First-principles data

Q: What does r²SCAN with spin–orbit coupling give for Cu2ZrTe3 [C2/m, monoclinic] (remark: The undoped crystal's own electrons and holes change the coefficient by 10 μV/K or more up to 10¹⁹ per cm³ at 300 K, up to 10²⁰ at 600 K and up to 10²⁰ at 900 K, and the second set's often at heavier doping and lower temperature too. Those values, of which some even have their sign reversed, hang on the overlap, and on giving electrons and holes the same relaxation time. r2SCAN can close a real gap. HSE06 gives these bands a gap of 0.19 eV)?
A: The σ/τ (undoped, best-conducting axis, 300 K) is 8.9 ×10¹⁸ per Ω m s, the σ/τ (undoped, best-conducting axis, 600 K) is 15 ×10¹⁸ per Ω m s, the σ/τ (undoped, best-conducting axis, 900 K) is 21 ×10¹⁸ per Ω m s, the second-highest principal conductivity over scattering time at room temperature without doping is 1.7 ×10¹⁸ per Ω m s, the second-highest principal conductivity over scattering time at 600 K without doping is 2.9 ×10¹⁸ per Ω m s and the second-highest principal conductivity over scattering time at 900 K without doping is 4.5 ×10¹⁸ per Ω m s.

Q: What does HSE06 with spin–orbit coupling give for ordered GaSb0.5As0.5 [I-42d, tetragonal]?
A: The intrinsic electrical conductivity divided by the relaxation time at 600 K is 0.00020 ×10¹⁸ per Ω m s and the intrinsic electrical conductivity divided by the relaxation time at 900 K is 0.010 ×10¹⁸ per Ω m s.

Q: What does r²SCAN with spin–orbit coupling give for YAg3S3 [R-3]?
A: The intrinsic σ/τ along the a axis at 900 K is 0.00013 ×10¹⁸ per Ω m s and the σ_c/τ (undoped, 900 K) is 0.00032 ×10¹⁸ per Ω m s.

Task: estimate the r²SCAN with spin–orbit coupling result for Sr2Sb2O2Te3 [C2/m, monoclinic] (remark: The undoped crystal's own electrons and holes change the coefficient by 10 μV/K or more up to 10¹⁹ per cm³ at 600 K and up to 10¹⁹ at 900 K, and the second set's often at heavier doping and lower temperature too. Those values hang on the gap, and on giving electrons and holes the same relaxation time. r2SCAN usually makes a gap too narrow. HSE06 gives these bands a gap of 0.53 eV).
Answer: σ/τ (undoped, best-conducting axis, 300 K) 0.0083 ×10¹⁸ per Ω m s, σ/τ (undoped, best-conducting axis, 600 K) 0.54 ×10¹⁸ per Ω m s, σ/τ (undoped, best-conducting axis, 900 K) 2.9 ×10¹⁸ per Ω m s, second-highest principal conductivity over scattering time at room temperature without doping 0.0047 ×10¹⁸ per Ω m s, second-highest principal conductivity over scattering time at 600 K without doping 0.33 ×10¹⁸ per Ω m s and second-highest principal conductivity over scattering time at 900 K without doping 1.9 ×10¹⁸ per Ω m s

Task: estimate the r²SCAN with spin–orbit coupling result for In4P6N12S [Cm, monoclinic] (remark: The undoped crystal's own electrons and holes change the coefficient by 10 μV/K or more up to 10¹⁹ per cm³ at 900 K, and the second set's often at heavier doping and lower temperature too. Those values hang on the gap, and on giving electrons and holes the same relaxation time. r2SCAN usually makes a gap too narrow. HSE06 gives these bands a gap of 1.52 eV).
Answer: σ/τ (undoped, best-conducting axis, 600 K) 0.00071 ×10¹⁸ per Ω m s, σ/τ (undoped, best-conducting axis, 900 K) 0.028 ×10¹⁸ per Ω m s, second-highest principal conductivity over scattering time at 600 K without doping 0.00037 ×10¹⁸ per Ω m s, second-highest principal conductivity over scattering time at 900 K without doping 0.015 ×10¹⁸ per Ω m s, intrinsic conductivity per relaxation time σ/τ at 600 K along the least conductive axis 0.00031 ×10¹⁸ per Ω m s and intrinsic conductivity per relaxation time σ/τ at 900 K along the least conductive axis 0.012 ×10¹⁸ per Ω m s

Q: What does r²SCAN with spin–orbit coupling give for WZ indium phosphide?
A: The intrinsic electrical conductivity divided by the relaxation time at 600 K is 5.6e-05 ×10¹⁸ per Ω m s and the intrinsic electrical conductivity divided by the relaxation time at 900 K is 0.0043 ×10¹⁸ per Ω m s.

Q: What does r²SCAN with spin–orbit coupling give for YScN2 [R-3m] (remark: The undoped crystal's own electrons and holes change the coefficient by 10 μV/K or more up to 10¹⁹ per cm³ at 600 K and up to 10¹⁹ at 900 K, and the second set's often at heavier doping and lower temperature too. Those values, of which some even have their sign reversed, hang on the gap, and on giving electrons and holes the same relaxation time. r2SCAN usually makes a gap too narrow. HSE06 gives these bands a gap of 0.94 eV)?
A: The intrinsic electrical conductivity divided by the relaxation time at room temperature is 0.0010 ×10¹⁸ per Ω m s, the intrinsic electrical conductivity divided by the relaxation time at 600 K is 0.16 ×10¹⁸ per Ω m s and the intrinsic electrical conductivity divided by the relaxation time at 900 K is 1.1 ×10¹⁸ per Ω m s.

Q: What does r²SCAN with spin–orbit coupling give for SrTeSe2 [Pm, monoclinic] (remark: The undoped crystal's own electrons and holes change the coefficient by 10 μV/K or more up to 10¹⁸ per cm³ at 600 K and up to 10¹⁹ at 900 K, and the second set's often at heavier doping and lower temperature too. Those values, of which some even have their sign reversed, hang on the gap, and on giving electrons and holes the same relaxation time. r2SCAN usually makes a gap too narrow. HSE06 gives these bands a gap of 0.78 eV)?
A: The intrinsic electrical conductivity divided by the relaxation time at room temperature is 0.00011 ×10¹⁸ per Ω m s, the intrinsic electrical conductivity divided by the relaxation time at 600 K is 0.034 ×10¹⁸ per Ω m s and the intrinsic electrical conductivity divided by the relaxation time at 900 K is 0.32 ×10¹⁸ per Ω m s.

Task: estimate the r²SCAN with spin–orbit coupling result for AgScCr2O8·2H2O [P-1, triclinic] (remark: The undoped crystal's own electrons and holes change the coefficient by 10 μV/K or more up to 10¹⁸ per cm³ at 900 K, and the second set's often at heavier doping and lower temperature too. Those values hang on the gap, and on giving electrons and holes the same relaxation time. r2SCAN usually makes a gap too narrow. HSE06 gives these bands a gap of 2.81 eV; The holes are so heavy that they may hop rather than move in bands, which the calculation assumes).
Answer: σ/τ (undoped, best-conducting axis, 900 K) 0.00040 ×10¹⁸ per Ω m s, second-highest principal conductivity over scattering time at 900 K without doping 0.00017 ×10¹⁸ per Ω m s and intrinsic conductivity per relaxation time σ/τ at 900 K along the least conductive axis 0.00016 ×10¹⁸ per Ω m s

Task: estimate the HSE06 with spin–orbit coupling result for Li2BaMg2Si2 [R-3m, rhombohedral].
Answer: intrinsic electrical conductivity divided by the relaxation time at room temperature 2.1 ×10¹⁸ per Ω m s, intrinsic electrical conductivity divided by the relaxation time at 600 K 6.2 ×10¹⁸ per Ω m s and intrinsic electrical conductivity divided by the relaxation time at 900 K 11 ×10¹⁸ per Ω m s

Q: What does r²SCAN with spin–orbit coupling give for wurtzite-stannite copper zinc silicon sulfide?
A: The intrinsic σ/τ along the a axis at 900 K is 0.00014 ×10¹⁸ per Ω m s, the b-axis electrical conductivity per relaxation time σ/τ of the undoped material at 900 K is 5.5e-05 ×10¹⁸ per Ω m s and the σ_c/τ (undoped, 900 K) is 6.8e-05 ×10¹⁸ per Ω m s.

Q: What does r²SCAN with spin–orbit coupling give for LaPdScTe3 [P2_1/m, monoclinic] (remark: The undoped crystal's own electrons and holes change the coefficient by 10 μV/K or more up to 10²⁰ per cm³ at 300 K, up to 10²⁰ at 600 K and up to 10²⁰ at 900 K, and the second set's often at heavier doping and lower temperature too. Those values, of which some even have their sign reversed, hang on the overlap, and on giving electrons and holes the same relaxation time. r2SCAN can close a real gap. HSE06 gives these bands no gap)?
A: The σ/τ (undoped, best-conducting axis, 300 K) is 12 ×10¹⁸ per Ω m s, the σ/τ (undoped, best-conducting axis, 600 K) is 15 ×10¹⁸ per Ω m s, the σ/τ (undoped, best-conducting axis, 900 K) is 19 ×10¹⁸ per Ω m s, the second-highest principal conductivity over scattering time at room temperature without doping is 9.6 ×10¹⁸ per Ω m s, the second-highest principal conductivity over scattering time at 600 K without doping is 11 ×10¹⁸ per Ω m s and the second-highest principal conductivity over scattering time at 900 K without doping is 14 ×10¹⁸ per Ω m s.

Task: estimate the r²SCAN with spin–orbit coupling result for Sr3ZnSb2O9 [P-3m1].
Answer: intrinsic σ/τ along the a axis at 900 K 0.0013 ×10¹⁸ per Ω m s and σ_c/τ (undoped, 900 K) 0.0011 ×10¹⁸ per Ω m s

Task: estimate the r²SCAN with spin–orbit coupling result for Cu3TaTe2Se2 [Cmm2, orthorhombic].
Answer: intrinsic σ/τ along the a axis at 900 K 0.0035 ×10¹⁸ per Ω m s, b-axis electrical conductivity per relaxation time σ/τ of the undoped material at 900 K 0.0031 ×10¹⁸ per Ω m s and σ_c/τ (undoped, 900 K) 0.0025 ×10¹⁸ per Ω m s

Q: What does HSE06 with spin–orbit coupling give for Bi3AsTe6 [R3m, rhombohedral]?
A: The intrinsic electrical conductivity divided by the relaxation time at room temperature is 0.55 ×10¹⁸ per Ω m s, the intrinsic electrical conductivity divided by the relaxation time at 600 K is 2.4 ×10¹⁸ per Ω m s and the intrinsic electrical conductivity divided by the relaxation time at 900 K is 4.9 ×10¹⁸ per Ω m s.

Task: estimate the r²SCAN with spin–orbit coupling result for ordered In0.5Al0.5As [R3m, rhombohedral].
Answer: intrinsic electrical conductivity divided by the relaxation time at 600 K 0.00013 ×10¹⁸ per Ω m s and intrinsic electrical conductivity divided by the relaxation time at 900 K 0.0069 ×10¹⁸ per Ω m s

Task: estimate the HSE06 with spin–orbit coupling result for kesterite-type copper magnesium tin selenide.
Answer: intrinsic electrical conductivity divided by the relaxation time at 600 K 0.00052 ×10¹⁸ per Ω m s and intrinsic electrical conductivity divided by the relaxation time at 900 K 0.020 ×10¹⁸ per Ω m s

Task: estimate the HSE06 with spin–orbit coupling result for SrGa2P2 [R-3m].
Answer: intrinsic electrical conductivity divided by the relaxation time at room temperature 4.5e-05 ×10¹⁸ per Ω m s, intrinsic electrical conductivity divided by the relaxation time at 600 K 0.028 ×10¹⁸ per Ω m s and intrinsic electrical conductivity divided by the relaxation time at 900 K 0.30 ×10¹⁸ per Ω m s

Q: What does HSE06 with spin–orbit coupling give for Ge2Sb2Se5 [P-3m1]?
A: The intrinsic σ/τ along the a axis at room temperature is 5.7 ×10¹⁸ per Ω m s, the intrinsic σ/τ along the a axis at 600 K is 12 ×10¹⁸ per Ω m s, the intrinsic σ/τ along the a axis at 900 K is 18 ×10¹⁸ per Ω m s, the σ_c/τ (undoped, 300 K) is 4.2 ×10¹⁸ per Ω m s, the σ_c/τ (undoped, 600 K) is 7.6 ×10¹⁸ per Ω m s and the σ_c/τ (undoped, 900 K) is 10 ×10¹⁸ per Ω m s.

Q: What does HSE06 with spin–orbit coupling give for AuInSnS3 [Cmcm, orthorhombic]?
A: The intrinsic electrical conductivity divided by the relaxation time at 600 K is 4.3e-05 ×10¹⁸ per Ω m s and the intrinsic electrical conductivity divided by the relaxation time at 900 K is 0.0045 ×10¹⁸ per Ω m s.

Task: estimate the HSE06 with spin–orbit coupling result for ZnGaAlTe3Se [P1, triclinic].
Answer: intrinsic electrical conductivity divided by the relaxation time at 900 K 2.9e-05 ×10¹⁸ per Ω m s

Q: What does HSE06 with spin–orbit coupling give for Ba3Ta2S8 [P2/m, monoclinic]?
A: The intrinsic electrical conductivity divided by the relaxation time at 900 K is 0.00096 ×10¹⁸ per Ω m s.